* perovskite CdVO₃ [Pnma, #62]: a learned potential, harmonic, on a structure that the potential relaxed and DFT didn't ω_upper/ω_lower of the lowest phonon gap (MLIP, 1 if none) 1, ZPE (MLIP) 62.1 meV atom⁻¹, vibrational entropy at 298 K from a machine-learning potential 103.5 J/(mol K)
* LiLaS₂ [P3m1, #156]: a learned potential, harmonic, on a structure that the potential relaxed and DFT didn't ω_upper/ω_lower of the lowest phonon gap (MLIP, 1 if none) 1.22, ZPE (MLIP) 36.8 meV atom⁻¹, vibrational entropy at 298 K from a machine-learning potential 122.4 J/(mol K)
* NaIn₂ [Imma, #74]: a learned potential, harmonic, on a structure that the potential relaxed and DFT didn't ω_upper/ω_lower of the lowest phonon gap (MLIP, 1 if none) 1, ZPE (MLIP) 18.8 meV atom⁻¹, vibrational entropy at 298 K from a machine-learning potential 138.6 J/(mol K)
* NbOTe [P4/nmm, #129]: PET-OMat, harmonic (on a structure that the potential relaxed and DFT didn't) ω_upper/ω_lower of the lowest phonon gap (MLIP, 1 if none) 1, ZPE (MLIP) 45.6 meV atom⁻¹, vibrational entropy at 298 K from a machine-learning potential 86.1 J/(mol K), harmonic heat capacity at 298 K by a learned potential 64.5 J/(mol K)